First-principles data

Calculations on Ti₄ON (space group I4₁md) with r2SCAN+DMFT at 600 K with no U on the anions, paramagnetic, from the conductivity under 0.5 eV yield a plasma energy ħω_p from σ_1(ω) below 0.5 eV in dynamical mean-field theory of 4.09 eV. With r2SCAN+DMFT at 600 K with a fixed double counting, paramagnetic, from the conductivity under 0.5 eV, we obtain for Co₃AlSi₅ (space group Imm2) (double counting: fixed, bands: r2scan, kelvin: 600, wavelength: 5000) a plasma energy ħω_p from σ_1(ω) below 0.5 eV in dynamical mean-field theory of 6.51 eV.